First-principles data

r2SCAN meta-GGA gives lanthanum tetraphosphate (C2/c) a unit-cell volume of 1104 Å³ and a number of formula units Z of 4.
HSE06 hybrid DFT gives Ca1 Se3 Si1 (Pm-3m) a unit-cell volume (5 atoms) of 115.7 Å³.
MACE-MPA-0 (machine-learned potential) predicts that C2 Ge1 O8 Si1 (P1) has a unit-cell volume (12 atoms) of 155.3 Å³ and a volume per atom of 12.94 Å³.
HSE06+D3 gives Al2 Se3 Te2 Zn2 (P-3m1) a unit-cell volume of 225.5 Å³ and a number of formula units Z of 1.
r2SCAN meta-GGA predicts that MnFeCo2 intermetallic (P4/mmm) has a unit-cell volume of 45.88 Å³ and a number of atoms in the cell of 4.
r2SCAN meta-GGA predicts that As2 Cs1 Cu6 Ni2 Si6 Tb3 (P-4m2) has a unit-cell volume (Z = 1) of 348.2 Å³ and a volume per atom of 17.41 Å³.
HSE06 hybrid DFT gives Br6 Ge1 Tl1 Y1 (P312) a unit-cell volume of 336.8 Å³, a number of atoms in the cell of 9 and a volume per atom of 37.42 Å³.
PET-MAD-S 1.6 (machine-learned potential) predicts that ThSc (P4/mmm) has a unit-cell volume (Z = 1) of 57.29 Å³ and a volume per atom of 28.65 Å³.
optB86b-vdW predicts that CsCl-type ScPd has a unit-cell volume of 35.38 Å³ and a number of formula units Z of 1.
r2SCAN meta-GGA gives CrB-type PrNi a unit-cell volume (Z = 4) of 177.3 Å³ and a volume per atom of 22.16 Å³.
MACE-MPA-0 (machine-learned potential) gives CsRbIn2O4 (I-4) a unit-cell volume of 339.5 Å³ and a number of atoms in the cell of 16.
r2SCAN meta-GGA gives Pd3Pt5 intermetallic (Amm2) a unit-cell volume (16 atoms) of 243.3 Å³ and a volume per atom of 15.20 Å³.
PET-MAD-S 1.6 (machine-learned potential) predicts that cupric oxide (P42/mmc) has a unit-cell volume of 42.73 Å³, a number of formula units Z of 2 and a volume per atom of 10.68 Å³.
HSE06+D3 gives the mercury beryllium telluride HgBeTe2 (I-42d) a unit-cell volume (Z = 4) of 423.7 Å³.
DFT (PBEsol) predicts that the indium sodium oxide InNaO (P4/mmm) has a unit-cell volume (3 atoms) of 49.78 Å³.
DFT (PBEsol) gives Nb2Ni (I4/mcm) a unit-cell volume (12 atoms) of 182.9 Å³.
HSE06 hybrid DFT predicts that Cu1 F2 O2 Sr2 (I4/mmm) has a unit-cell volume (Z = 2) of 201.7 Å³.
SevenNet-l3i5 (machine-learned potential) predicts that Ge1 La2 S5 (Pbam) has a unit-cell volume (Z = 2) of 350.3 Å³.
r2SCAN meta-GGA gives δ-Pd2Al3 (P-3m1) a unit-cell volume of 79.50 Å³ and a number of atoms in the cell of 5.
DFT (PBEsol) predicts that C1 Hf4 N1 (I41md) has a unit-cell volume (24 atoms) of 372.5 Å³ and a volume per atom of 15.52 Å³.
r2SCAN+U+rVV10 gives the gallium vanadium oxide GaV3O9 (C2/c) a unit-cell volume of 761.8 Å³, a number of formula units Z of 4 and a volume per atom of 14.65 Å³.
OFR2 predicts that TiCo4Al5 intermetallic (P4/mmm) has a unit-cell volume (10 atoms) of 120.9 Å³.
HSE06 hybrid DFT predicts that In5Sb3Te3 (Pmm2) has a unit-cell volume of 403.7 Å³ and a number of formula units Z of 1.
DFT-LDA gives the silver lanthanum arsenide Ag3LaAs2 (P-3m1) a unit-cell volume (6 atoms) of 117.2 Å³ and a volume per atom of 19.53 Å³.
r2SCAN meta-GGA gives TaNbPt (Fmmm) a unit-cell volume (Z = 8) of 423.5 Å³.
r2SCAN meta-GGA gives Hg1 Mg2 S2 Te1 (I-4m2) a unit-cell volume of 326.6 Å³ and a number of formula units Z of 2.
r2SCAN+U+rVV10 predicts that Au1 Cr2 O4 Sb1 (R3) has a unit-cell volume (hexagonal axes, 216 atoms) of 2910 Å³ and a volume per atom of 13.47 Å³.
DFT (PBE) gives the sodium nickel chloride Na2NiCl6 (Fm-3m) a unit-cell volume of 847.1 Å³ and a number of atoms in the cell of 36.
SevenNet-l3i5 (machine-learned potential) predicts that sodium indate (R-3m) has a unit-cell volume (hexagonal axes, Z = 3) of 155.4 Å³.
r2SCAN meta-GGA predicts that K3CuPd2F9 (C2/m) has a unit-cell volume (Z = 2) of 440.7 Å³ and a volume per atom of 14.69 Å³.
r2SCAN meta-GGA predicts that Cu1 P1 S2 Sc2 (R3m) has a unit-cell volume (hexagonal axes, Z = 3) of 330.8 Å³.
PET-OMat-S (machine-learned potential) gives cesium hydrosulfide (I4/m) a unit-cell volume (24 atoms) of 659.1 Å³.